KCl$_{2}$F$_{8}$ (I422, #97) by r²SCAN → shortest Cl–F bond length 1.77 angstrom, shortest K–F bond length 2.74 angstrom
Li$_{3}$Mn$_{2}$PaSe$_{6}$ (C2/m, #12) by r²SCAN → shortest Mn–Se bond length 2.73 angstrom, shortest Li–Se bond length 2.76 angstrom, shortest Pa–Se bond length 2.77 angstrom